Calculated properties

Q: What does SG4 give for Ba2MgCu [R3m]?
A: The cell volume (hexagonal axes) is 476.7 Å³ and the number of formula units Z is 3.

Task: estimate the rVV10 result for AlAsSe3 [C2/m].
Answer: volume of the unit cell 541.9 Å³ and number of atoms in the cell 20

Q: What does DFT (r2SCAN) give for IrAs3 [Im-3]?
A: The unit-cell volume (Z = 8) is 617.3 Å³.

Task: estimate the DFT (LDA) result for r-BN.
Answer: unit cell volume (hexagonal axes) 51.88 Å³, number of formula units Z 3 and volume per atom 8.647 Å³